formula, symmetry, theory, result
Cu1 Si2 Zr1, "I4/mmm, tetragonal", DFT (r2SCAN), density of electronic states at ε_F 0.29 per eV per atom
La2 Pt3 Zn5, "Ibam, orthorhombic", DFT (r2SCAN), average volume of lanthanum atoms by Bader partitioning 21.6 Å^3; average volume of platinum atoms by Bader partitioning 24.7 Å^3; average volume of zinc atoms by Bader partitioning 14.9 Å^3
Al3 Ru1 Sn2 Y3, "P-62m, hexagonal", optB88-vdW, density of states N(E) averaged over approximately E_F ± 0.2 eV 0.385 states/eV per atom
I6 In1 Na1 Rb1, "P1, triclinic", r2SCAN+rVV10, average volume of rubidium atoms by Bader partitioning 30.0 Å^3; average volume of sodium atoms by Bader partitioning 10.9 Å^3; average volume of indium atoms by Bader partitioning 20.3 Å^3; average volume of iodine atoms by Bader partitioning 49.6 Å^3